First-principles data

NbSi2 on AlN(10-10)
functional: r2SCAN with HSE06 band edges
remark: this method failed its lab check
n-type Schottky barrier height: 2.10 eV
p-type Schottky barrier height: 3.51 eV

KLiNp$_{2}$Br$_{8}$ in P-1, triclinic
functional: r2SCAN+rVV10
magnitude of the Np spin magnetic moment with spin-orbit coupling: 3.61 Bohr magnetons
total spin moment (SOC included): 7.76 μB per formula unit